Simulation summary

* P6₃/mmc WS₂(0001)/Pm3̄m KMgF₃(100) stack: r²SCAN+rVV10 with HSE06 band edges valence offset (film less substrate) 3.63 eV, conduction offset (film less substrate) -4.66 eV
* P41212 SiO2(101) on R-3c Cr2O3(0001): r²SCAN+rVV10 with HSE06 band edges valence offset (film less substrate) -2.10 eV, conduction offset (film less substrate) 0.91 eV
* I4₁/a CaMoO₄(001)/P3̄m1 Ge₂Sb₂Te₅(0001) stack: r²SCAN+rVV10 with HSE06 band edges valence offset (film less substrate) -3.56 eV, conduction offset (film less substrate) 0.929 eV
* Fm3̄m PbF₂(111)/P6₃/mmc SrCuAs(0001) stack: r²SCAN+rVV10 with HSE06 band edges valence offset (film less substrate) -4.41 eV
* Fd-3m Ge(100) on Fm-3m SnF3(100): r²SCAN+rVV10 with HSE06 band edges valence offset (film less substrate) 3.03 eV, conduction offset (film less substrate) -0.27 eV
* Fd3̄m Si(110)/Pnma YF₃(010) stack, fit 2: r²SCAN+rVV10 with HSE06 band edges valence offset (film less substrate) 6.42 eV, conduction offset (film less substrate) -2.78 eV
* P6̄2m NaO(0001)/P6₃/mmc MoTe₂(0001) stack: r²SCAN+rVV10 with HSE06 band edges valence offset (film less substrate) 0.146 eV, conduction offset (film less substrate) 2.91 eV
* P6₃/mmc BaAgSb(0001)/P3̄m1 Ge₂Sb₂Te₅(0001) stack: r²SCAN+rVV10 with HSE06 band edges valence offset (film less substrate) 0.97 eV, conduction offset (film less substrate) 0.99 eV
* Fm3̄m CaS(100)/Pm3̄m ScF₃(100) stack: r²SCAN+rVV10 with HSE06 band edges valence offset (film less substrate) 4.51 eV, conduction offset (film less substrate) -0.89 eV
* Fm-3m Li2S(111) on P63/mmc MnTe(0001): r²SCAN+rVV10 with HSE06 band edges valence offset (film less substrate) -0.104 eV, conduction offset (film less substrate) 3.16 eV
* C2/c Y2MoO6(100) on I41/a BaWO4(112): r²SCAN+rVV10 with HSE06 band edges valence offset (film less substrate) 1.33 eV, conduction offset (film less substrate) -1.56 eV
* Cmc21 Al4CO4(010) on Fdd2 PtF4(010): r²SCAN+rVV10 with HSE06 band edges valence offset (film less substrate) -0.180 eV, conduction offset (film less substrate) 1.73 eV
* P6̄2m SrP(101̄0)/I4̄2d CuInS₂(101) stack: r²SCAN+rVV10 with HSE06 band edges valence offset (film less substrate) 0.34 eV, conduction offset (film less substrate) 0.29 eV
* F4̄3m GaP(110)/P4̄m2 AlGaAs₂(100) [zincblende (110)] stack, fit 3: r²SCAN+rVV10 with HSE06 band edges (remark: this method missed its lab check) valence offset (film less substrate) -0.22 eV, conduction offset (film less substrate) 0.25 eV
* R3̄m CsICl₂(101̄1)/P4₂/mnm SnO₂(100) stack: r²SCAN+rVV10 with HSE06 band edges valence offset (film less substrate) 1.92 eV, conduction offset (film less substrate) 2.27 eV
* I4̄2d MgGeP₂(100)/P4̄m2 Si₃Ge(110) [diamond structure (100)] stack, fit 3: r²SCAN+rVV10 with HSE06 band edges (remark: not checked against measurements) valence offset (film less substrate) -0.63 eV, conduction offset (film less substrate) 0.64 eV
* Fd3̄m Ca₂Ta₂O₇(100)/P6₃mc CdSe(112̄0) stack: r²SCAN+rVV10 with HSE06 band edges valence offset (film less substrate) -1.36 eV, conduction offset (film less substrate) 0.89 eV
* P4mm PbTiO3(210) on Pm-3m BaSnO3(110), fit 2: r²SCAN+rVV10 with HSE06 band edges valence offset (film less substrate) 1.35 eV, conduction offset (film less substrate) 1.62 eV
* P21/m HfS3(001) on I4/mmm Na4OI2(001): r²SCAN+rVV10 with HSE06 band edges valence offset (film less substrate) -0.895 eV, conduction offset (film less substrate) -2.68 eV
* P3̄m1 CaMg₂N₂(0001)/P6₃/mmc YSF(0001) stack: r²SCAN+rVV10 with HSE06 band edges valence offset (film less substrate) 1.60 eV, conduction offset (film less substrate) 1.37 eV
* I4̄2d CuAlSe₂(110)/I4̄2d MgGeP₂(110) stack: r²SCAN+rVV10 with dielectric-dependent hybrid r²SCAN band edges (remark: not checked against measurements) valence offset (film less substrate) 0.12 eV, conduction offset (film less substrate) 0.41 eV
* I4/mmm Bi2O2Te(112) on P21/c Bi2O3(010): r²SCAN+rVV10 with HSE06 band edges valence offset (film less substrate) 1.75 eV
* Fm3̄m Rb₂PbCl₆(111)/I4/mcm CsN₃(101) stack: r²SCAN+rVV10 with HSE06 band edges valence offset (film less substrate) -1.62 eV, conduction offset (film less substrate) -4.75 eV
* Pa-3 MgTe2(100) on R3m Ga3PO7(11-20): r²SCAN+rVV10 with HSE06 band edges valence offset (film less substrate) 3.75 eV, conduction offset (film less substrate) 0.03 eV